Computed values

DD-RSH-CAM predicts that O2SSc2 (space group No. 194) has a computed band gap by DD-RSH-CAM of 3.81 eV.